Simulation summary

compound & case & theory & binding energy per unit area between the two layers [J m-2] \\
\hline
BSe & sheet, two layers, turned 180°, Se over a hollow & rVV10 & 0.334 \\
SnHgSe$_2$ & nanosheet, bilayer, 180° twist, Se on top of Sn & PET-OMat-S+D3(BJ) (machine-learned potential) & 0.325 \\
Ga$_2$TeSe & nanosheet, bilayer, one layer rotated by 180°, Se at the hollow site & PET-MAD-S 1.6+D3(BJ) (machine-learned potential) & 0.285 \\